Simulation summary

[DFT-HSE06] CuCr2PaO8 (space group I-4m2): theoretical band gap = 1.61 eV
[r2SCAN+U shifted to the HSE06 gap] Tl3CuMn2Cl9 (space group C2/m): refractive index at long wavelengths = 2.17, electronic permittivity = 4.70, refractive index at 589 nm = 2.73, birefringence at long wavelengths = 0.239, birefringence at 589 nm = 1.613, onset of direct absorption at 1 per μm = 1.53 eV
[r2SCAN with HSE06 band edges] tantalum oxide nitride (TaON) (space group C2/m), C on the N site, site 4i at 0.26 0 0.15 (remark: further charges may be stable): zero phonon line (electron capture at charge 0) = 2.20 eV, relaxation energy (electron capture at charge 0) = 0.64 eV, mean phonon energy (electron capture at charge 0) = 60 meV, lower bound on the Huang Rhys factor (electron capture at charge 0) = 10.5, classical barrier to nonradiative capture (electron capture at charge 0) = 0.96 eV, emission peak if radiative (electron capture at charge 0) = 1.57 eV
[DFT-r2SCAN] Ta3CN (space group P3m1): net moment = 0.00 μB per atom
[DFT-r2SCAN] BaPtZn2Ga (space group Imm2): interband ε2 (0.5 eV) = 72, interband ε2 (0.75 eV) = 50, interband ε2 (1 eV) = 40, interband ε2 (1.25 eV) = 33, interband ε2 (1.5 eV) = 28, interband ε2 (2 eV) = 17
[DFT-r2SCAN] Ge3Sn4C3 (space group R3m), at 10 GPa: change in volume = -10.31 %
[DFT-r2SCAN] yttrium sesquioxide (Y2O3) (space group P21/m): hole mass (at 7° from [10−1]) = 0.72 m_e, hole mass (along b) = 3.1 m_e, hole mass (at 8° from [101]) = 4.5 m_e
[HSE06+D3] LuScTe2BrCl (space group Pmm2), +3% biaxial strain in the (001) plane: lowest optical phonon at the zone centre (negative if imaginary) = 51.42 cm⁻¹
[DFT-r2SCAN] CoPtB (space group Fdd2): net moment = 0.25 μB per atom
[r2SCAN+rVV10] LiTl4I5 (space group R-3m): energy of formation = -0.82 eV per atom
[DFT-r2SCAN] MgCd2Se3 (space group C2/m), (1 0 0) surface plane, 11.8 Å film: surface ionization energy = 5.17 eV
[DFT-r2SCAN] Ca2CuIn (space group P21/m): energy of formation = -0.31 eV per atom
[r2SCAN+rVV10 with HSE06 band edges] rocksalt strontium monoselenide, N on the Se site, in the growth that favours it most: formation energy with Fermi level in mid gap = 1.63 eV
[r2SCAN+rVV10] Sn3Se2S (space group Immm): shear modulus = 32.2 GPa, Young's modulus = 81.3 GPa, Poisson ratio = 0.26, density = 5.83 g/cm³, hydrostatic bulk modulus = 57.4 GPa, universal anisotropy index = 2.3
[r2SCAN+rVV10 with HSE06 band edges] SrBi2Ta2O9(100)/MgS(100) heterojunction: valence offset (film less substrate) = -1.10 eV, conduction offset (film less substrate) = -1.20 eV
[DFT-r2SCAN] zincblende indium monophosphide, Be on the In site neighboring Sn on the In site: lowest energy found relative to the nearest pair (charge 0, 5.91 Å apart) = 0.06 eV
[r2SCAN with HSE06 band edges] CaTiSiO5 (space group C2/c), Ti on Ca's site, in the growth that favours it most (remark: further charges may be stable): formation energy with Fermi level at valence band top (charge +2) = -5.91 eV, formation energy with Fermi level at valence band top (charge +1) = -2.96 eV, formation energy with Fermi level at valence band top (charge 0) = 1.73 eV
[r2SCAN+rVV10] Na2Pb3HfSe6 (space group C2/m): volume = 26.3 Å³ per atom
[r2SCAN+rVV10] YCuTe2 (space group P2/m): band centre from the valence band top (filled shells, Te 5p) = -3.06 eV
[r2SCAN+rVV10 with HSE06 band edges] HgCd2Se2S (space group Cmc21), Ni on Cd's site, in the growth that favours it most: formation energy with Fermi level in mid gap = 0.69 eV
[r2SCAN shifted to the HSE06 gap] ZnGeTeO6 (space group P-31c): onset of direct absorption at 1 per μm = 4.17 eV, theoretical onset above band gap = 0.22 eV, onset of direct absorption at 10 per μm = 5.56 eV, direct absorption at 589 nm = 0.00 per μm, efficiency of an ideal solar cell 0.5 μm thick by direct absorption = 0.0 %
[DFT-r2SCAN] ZrTiSi2 (space group P21/m): energy of formation = -0.85 eV per atom
[DFT-r2SCAN] Sc2ZrAl2 (space group Cmcm) (remark: metallic, and in good metals electrons carry most of the heat): bulk over shear modulus = 1.64, longitudinal sound speed = 6.32 km/s, transverse sound speed = 3.66 km/s, mean sound speed = 4.07 km/s, Debye temperature = 444 K, minimum lattice thermal conductivity = 1.0 W/(m K)
[DFT-r2SCAN] Sr2Ti2Sb2OF2 (space group I4/mmm): field gradient Vzz (Sr) = 1.33 ×10²¹ V/m², field gradient's asymmetry (Sr) = 0.08, quadrupole coupling size (Sr) = 9.83 MHz, highest NQR line (Sr) = 1.64 MHz, field gradient Vzz (Ti) = 6.30 ×10²¹ V/m², field gradient's asymmetry (Ti) = 0.05